{"formula": "MnRuCu3As", "sg": "Pm", "xc": "DFT (r2SCAN)", "unit cell volume [Å³]": 1031, "number of atoms in the cell": 78}
{"formula": "La7Bi3N2", "sg": "Cmmm", "xc": "DFT (PBEsol)", "unit-cell volume [Å³]": 643.0, "number of formula units Z": 2, "volume per atom [Å³]": 26.79}
{"formula": "Mg4SnAs4", "sg": "Cmcm", "xc": "r2SCAN+rVV10", "unit cell volume [Å³]": 899.3, "number of formula units Z": 4}
{"formula": "BTaC2", "sg": "P3m1", "xc": "DFT (PBE)", "unit cell volume (8 atoms) [Å³]": 82.93, "volume per atom [Å³]": 10.37}
{"formula": "InAlAsSb", "sg": "R3m", "xc": "DFT (PBE)", "conventional cell volume (hexagonal axes) [Å³]": 355.6, "number of formula units Z": 3, "volume per atom [Å³]": 29.64}
{"formula": "Ni2ZrSb", "sg": "Fm-3m", "xc": "DFT (PBE)", "cell volume V (Z = 4) [Å³]": 252.5}
{"formula": "TiAl3-type Pd3In", "sg": "I4/mmm", "xc": "r2SCAN+rVV10", "unit cell volume (Z = 2) [Å³]": 127.0}
{"formula": "B1 scandium monoantimonide", "xc": "DFT (PBE)", "unit cell volume (Z = 4) [Å³]": 204.0}
{"formula": "La4Zn2O", "sg": "I4/mmm", "xc": "r2SCAN+rVV10", "volume of the unit cell [Å³]": 371.8, "number of atoms in the cell": 14}
{"formula": "ZrBe", "sg": "Cmcm", "xc": "DFT (PBE)", "unit cell volume (8 atoms) [Å³]": 128.6}
{"formula": "GeSi8C9", "sg": "I-4m2", "xc": "hybrid DFT (HSE06)", "unit cell volume (Z = 2) [Å³]": 376.2}
{"formula": "cubic elpasolite Cs2KYF6", "xc": "DFT (LDA)", "unit cell volume [Å³]": 773.5, "number of atoms in the cell": 40}
{"formula": "Pd4AuSnAs2", "sg": "Immm", "xc": "PET-MAD-S 1.6 (machine-learned potential)", "unit cell volume (16 atoms) [Å³]": 276.3}
{"formula": "Y2NiCu", "sg": "Amm2", "xc": "DFT (LDA)", "cell volume (Z = 2) [Å³]": 153.9}
{"formula": "GaIn4Sb5", "sg": "Imm2", "xc": "DFT (r2SCAN)", "unit cell volume (20 atoms) [Å³]": 678.0}
{"formula": "FeGaO4", "sg": "I41md", "xc": "hybrid DFT (HSE06)", "unit-cell volume (24 atoms) [Å³]": 227.0, "volume per atom [Å³]": 9.459}